Simulation summary

According to r2SCAN+rVV10, the Ta$_2$O$_5$(110)/CuInSe$_2$(101) interface, lattice match 2 has an ideal work of separation (W$_{sep}$) of 0.728 J m⁻², a closest atomic contact across the interface of 2.07 Å and an interface dipole of -0.879 eV.

At the r2SCAN+rVV10 level, the Ta(110)–Ti-terminated Ti$_2$GaC(0001) interface shows a separation work of 4.85 J m⁻², a min(W$_{sep}$, 2γ_metal) of 4.85 J m⁻², a contact angle θ of 46 ° and an equilibrium interfacial distance d$_0$ of 2.49 Å.

According to r2SCAN+rVV10, the NiSi$_2$(111)/Ni$_2$In$_3$(0001) interface has an ideal work of separation (W$_{sep}$) of 1.93 J m⁻², a closest atomic contact across the interface of 2.43 Å and a contact potential difference of 0.28 eV.

At the r2SCAN+rVV10 level, the ScCl$_3$(0001)/Ge$_2$Sb$_2$Te$_5$(0001) interface shows an ideal work of separation (W$_{sep}$) of 0.177 J m⁻², a closest atomic contact across the interface of 3.64 Å and an interface dipole of 0.00815 eV.

At the r2SCAN+rVV10 level, the W$_2$B(101)/Po(110) interface shows an ideal work of separation (W$_{sep}$) of 2.33 J m⁻², a closest atomic contact across the interface of 2.48 Å and a contact potential difference of -0.0465 eV.

According to r2SCAN+rVV10, the Ru(0001)–ReB$_2$(11$\bar{2}$0) interface has a separation work of 5.51 J m⁻², a min(W$_{sep}$, 2γ_metal) of 5.51 J m⁻², a contact angle θ of 46 ° and an equilibrium interfacial distance d$_0$ of 1.82 Å.

At the r2SCAN+rVV10 level, the K$_3$P(10$\bar{1}$0)/Bi$_2$O$_2$Se(112) interface shows an ideal work of separation (W$_{sep}$) of 0.88 J m⁻² and a closest atomic contact across the interface of 2.56 Å.

According to r2SCAN+rVV10, the Bi$_2$TeO$_6$(010)/ZnAl$_2$Se$_4$(100) interface has an ideal work of separation (W$_{sep}$) of 1.80 J m⁻², a closest atomic contact across the interface of 1.78 Å and an interface dipole of -0.00346 eV.

According to r2SCAN+rVV10, the cubic CdSe(111)A/Bi$_2$Se$_3$(0001) interface has an ideal work of separation (W$_{sep}$) of 0.38 J m⁻² and a closest atomic contact across the interface of 3.01 Å.

At the r2SCAN+rVV10 level, Ni(001) on VC(001) (rock salt structure) shows a separation work of 3.59 J m⁻², a min(W$_{sep}$, 2γ_metal) of 3.59 J m⁻², a contact angle θ of 77 ° and an equilibrium interfacial distance d$_0$ of 1.05 Å.

According to r2SCAN+rVV10, the Nb$_3$Te(110)/WC(10$\bar{1}$0) interface has an ideal work of separation (W$_{sep}$) of 5.09 J m⁻², a closest atomic contact across the interface of 2.01 Å and a contact potential difference of -1.79 eV.

According to r2SCAN+rVV10, the BaNbO$_3$(111)/Nb$_5$Si$_3$(101) interface has an ideal work of separation (W$_{sep}$) of 3.40 J m⁻², a closest atomic contact across the interface of 2.12 Å and a contact potential difference of 0.103 eV.

At the r2SCAN+rVV10 level, the Pd(111)–CaSnO$_3$(001) interface (remark: this method failed a lab check: a work of adhesion's change between two substrates) shows a separation work of 1.56 J m⁻², a min(W$_{sep}$, 2γ_metal) of 1.56 J m⁻² and a contact angle θ of 100 °.

According to r2SCAN+rVV10, the ZnV$_2$O$_6$(001)/Al$_2$TiO$_5$(010) interface has an ideal work of separation (W$_{sep}$) of 1.24 J m⁻², a closest atomic contact across the interface of 1.88 Å and an interface dipole of 0.24 eV.

At the r2SCAN+rVV10 level, the HgCdO$_2$(100)/InGaO$_3$(10$\bar{1}$2) interface shows an ideal work of separation (W$_{sep}$) of 1.70 J m⁻², a closest atomic contact across the interface of 2.11 Å and an interface dipole of -1.31 eV.

According to r2SCAN+rVV10, P63/mmc MoTe2(0001) on Pnnm FeP2(010) has an ideal work of separation (W$_{sep}$) of 0.350 J m⁻², a closest atomic contact across the interface of 3.28 Å and an interface dipole of -0.528 eV.

According to r2SCAN+rVV10, Cmc21 K2S3(110) on I4/mcm SrS2(100) has an ideal work of separation (W$_{sep}$) of 0.561 J m⁻², a closest atomic contact across the interface of 2.98 Å and an interface dipole of -0.904 eV.

At the r2SCAN+rVV10 level, the A15 W(110)/TaO$_2$(100) interface shows an ideal work of separation (W$_{sep}$) of 2.82 J m⁻², a closest atomic contact across the interface of 1.99 Å and a contact potential difference of -0.31 eV.

According to r2SCAN+rVV10, the Au(111)–PbWO$_4$(001) interface (remark: this method failed a lab check: a work of adhesion's change between two substrates) has a separation work of 0.53 J m⁻², a min(W$_{sep}$, 2γ_metal) of 0.53 J m⁻² and a contact angle θ of 124 °.

At the r2SCAN+rVV10 level, the Cr$_3$Si(100)/Sr$_3$GeO(010) interface (remark: this method failed a lab check: work of separation) shows an ideal work of separation (W$_{sep}$) of 1.72 J m⁻².

At the r2SCAN+rVV10 level, the RbAlF$_4$(001)/PbTe(100) interface shows an ideal work of separation (W$_{sep}$) of 0.138 J m⁻², a closest atomic contact across the interface of 3.69 Å and an interface dipole of -0.208 eV.

At the r2SCAN+rVV10 level, the ZnO(0001)A/AgScSe$_2$(10$\bar{1}$0) interface shows an ideal work of separation (W$_{sep}$) of 1.71 J m⁻², a closest atomic contact across the interface of 1.85 Å and an interface dipole of -0.59 eV.

At the r2SCAN+rVV10 level, P63/mmc Zr(10-11) on P63/mmc InGaO3(10-10) (remark: this method failed a lab check: work of separation) shows an ideal work of separation (W$_{sep}$) of 3.18 J m⁻².

According to r2SCAN+rVV10, the Pd$_7$Se$_4$(010)/Lu$_2$O$_3$(110) interface (remark: this method failed a lab check: work of separation) has an ideal work of separation (W$_{sep}$) of 1.55 J m⁻².